Within r2SCAN meta-GGA, GeNi2Sr in R-3m, no. 166 is found to have a magnetic moment per formula unit of 0.00 μB.